DFT results

At the r²SCAN+rVV10 level, platinum monocarbide (P-1, no. 2) shows a cell volume V of 956.0 Å³ and a number of formula units Z of 40.

According to r2SCAN, Ba2Cd3AgGe4 (C222, no. 21) has a cell volume V of 490.1 Å³ and a number of atoms in the cell of 20.